## Al₃Mg₃N₅ [Pc, No. 7]
GW (G0W0 from r2SCAN) results
calculated bandgap energy: 4.13 eV

## thallium bismuth disulfide [R3̄m, No. 166], H at an interstitial site (Hᵢ), optimal growth conditions for forming the defect
r2SCAN+rVV10 with HSE06 band edges results
remark: further charges may be stable
energy of defect formation with the Fermi level at the gap centre: 1.33 eV

## Br₆LiPbPu [P3̄1c, No. 163]
r2SCAN+rVV10 results
atomic volume: 31.8 A^3/atom

## In₂MoO₁₀Te₂ [P2₁/c, No. 14]
r2SCAN+rVV10 results
linear pressure coefficient of E_g: -33.1 meV/GPa
calculated band-gap deformation potential dE_g/d ln V: 1.78 eV
incompressibility K: 53.9 GPa